Simulation summary

crystal & space group & functional & result \\
\hline
Cu₂MgSiSe₄ & I4̄2m & r2SCAN meta-GGA & volume of the conventional unit cell 350.8 Å³; number of atoms in the cell 16 \\
VTa₉O₂₅ & I4̄ & r2SCAN meta-GGA & volume of the conventional unit cell (70 atoms) 947.8 Å³; volume per atom 13.54 Å³ \\
NaCl-type SnS & - & r2SCAN+rVV10 & volume of the conventional unit cell 192.8 Å³; number of formula units Z 4 \\
Bi₅As₄Te & Immm & BEEF-vdW & volume of the conventional unit cell 596.4 Å³; number of formula units Z 2 \\
ordered Cd₀.₇₅Zn₀.₂₅Se₀.₂₅Te₀.₇₅ & R3m & AM05 & volume of the conventional unit cell (hexagonal axes) 746.3 Å³; number of atoms in the cell 24 \\
ZnMgSiGeO₆ & R3 & MACE-MPA-0 (machine-learned potential) & volume of the conventional unit cell (hexagonal axes) 290.0 Å³; number of formula units Z 3; volume per atom 9.666 Å³ \\
Sc₃C₂Cl & P3̄m1 & GGA-PBE & volume of the conventional unit cell (Z = 1) 90.70 Å³ \\
LaSH & P6̄m2 & GGA-PBEsol & volume of the conventional unit cell (Z = 1) 52.73 Å³ \\
chalcopyrite GaCuSe₂ & - & PET-MAD-S 1.6+D3(BJ) (machine-learned potential) & volume of the conventional unit cell (16 atoms) 343.8 Å³; volume per atom 21.49 Å³ \\
RhTiP & P6̄2m & MACE-MPA-0 (machine-learned potential) & volume of the conventional unit cell (Z = 3) 124.2 Å³ \\
Pt5Zn2Ge & Pbam & r2SCAN meta-GGA & volume of the conventional unit cell (16 atoms) 234.7 Å³; volume per atom 14.67 Å³ \\
vacancy-ordered double perovskite Cs2SnBr6 & Fm-3m & PBEsol+D3(BJ)-ATM & volume of the conventional unit cell 1167 Å³; number of atoms in the cell 36 \\
BeTe & P4₂/mnm & r2SCAN meta-GGA & volume of the conventional unit cell 190.6 Å³; number of formula units Z 4; volume per atom 23.83 Å³ \\
InZn₅ & R32 & PET-OMAD-S (machine-learned potential) & volume of the conventional unit cell (hexagonal axes, Z = 3) 298.8 Å³ \\
GaZnAsS & R3m & r2SCAN+rVV10 & volume of the conventional unit cell (hexagonal axes, 12 atoms) 252.5 Å³ \\
AgCuLi₂Sr₂O₄ & C2 & HSE06 hybrid DFT & volume of the conventional unit cell 589.1 Å³; number of atoms in the cell 40 \\
SnCdAt₄ & P2₁/m & r2SCAN+rVV10 & volume of the conventional unit cell 489.6 Å³; number of atoms in the cell 12 \\
Zn₆CdTe₇ & R3m & GGA-PBEsol & volume of the conventional unit cell (hexagonal axes) 1210 Å³; number of formula units Z 3 \\
ZnAuNiSr & R3m & OFR2 & volume of the conventional unit cell (hexagonal axes) 251.9 Å³; number of atoms in the cell 12 \\
BeP₂ & Pna2₁ & r2SCAN meta-GGA & volume of the conventional unit cell (Z = 4) 196.9 Å³; volume per atom 16.41 Å³ \\
GaAlAgLiS₄ & I4̄ & PET-OMat-S (machine-learned potential) & volume of the conventional unit cell (16 atoms) 337.3 Å³ \\
InCsSi₂S₆ & I4/mcm & r2SCAN+rVV10 & volume of the conventional unit cell 1208 Å³; number of formula units Z 4 \\
CoTa₇ & Im3̄m & HSE12s & volume of the conventional unit cell (Z = 2) 273.2 Å³ \\
Al₄InP₄Sb & R3m & r2SCAN meta-GGA & volume of the conventional unit cell (hexagonal axes) 695.3 Å³; number of formula units Z 3; volume per atom 23.18 Å³ \\